Q: What does DFT-r2SCAN give for BaCaGe (Pnma)?
A: The volume of the conventional unit cell (Z = 4) is 400.1 Å³ and the volume per atom is 33.34 Å³.

Q: What does r²SCAN+rVV10 give for AgZrCl6 (C2/m)?
A: The volume of the unit cell is 407.0 Å³ and the number of formula units Z is 2.

Q: What does r²SCAN+rVV10 give for Tl3PmTb2S6 (C2/m)?
A: The unit-cell volume is 632.2 Å³ and the number of formula units Z is 2.

Q: What does DFT-HSE06 give for NaLa2TlS4 (P2/m)?
A: The unit cell volume (Z = 1) is 223.1 Å³.

Task: estimate the SevenNet-0 (machine-learned potential) result for Mg2Zn2TeSe3 (Fmm2).
Answer: unit cell volume (32 atoms) 854.9 Å³

Q: What does DFT-r2SCAN give for Y4Ni2C5 (Pmm2)?
A: The cell volume V (Z = 1) is 156.1 Å³.

Q: What does SevenNet-l3i5 (machine-learned potential) give for beta-sodium disulfide (P63/mmc)?
A: The volume of the conventional unit cell is 181.6 Å³ and the number of atoms in the cell is 8.

Task: estimate the r²SCAN+rVV10 result for Tl3In2Br5 (C2/m).
Answer: volume of the unit cell 712.8 Å³ and number of formula units Z 2

Q: What does PBE+D3(BJ) give for GaAlP2 (P3m1)?
A: The unit cell volume is 162.6 Å³ and the number of atoms in the cell is 8.

Task: estimate the r²SCAN+rVV10 result for WRu2Al (Fm-3m).
Answer: unit cell volume (Z = 4) 225.3 Å³

Task: estimate the DFT-r2SCAN result for Zr3Co4Ge2Si2 (Immm).
Answer: unit cell volume (22 atoms) 319.4 Å³

Q: What does DFT (LDA) give for cubic palladium diselenide?
A: The volume of the unit cell (12 atoms) is 226.7 Å³.

Task: estimate the HSE06+D3 result for InGaSSe (P3m1).
Answer: cell volume V (4 atoms) 103.4 Å³ and volume per atom 25.85 Å³

Q: What does Stillinger-Weber (force field) give for hexagonal cadmium telluride?
A: The unit-cell volume is 135.9 Å³, the number of atoms in the cell is 4 and the volume per atom is 33.97 Å³.

Task: estimate the r²SCAN-L result for CaPd2Ge2 (I4/mmm).
Answer: unit cell volume (10 atoms) 189.6 Å³

Task: estimate the DFT-PBEsol result for hexagonal tantalum diboride.
Answer: unit cell volume 27.09 Å³ and number of atoms in the cell 3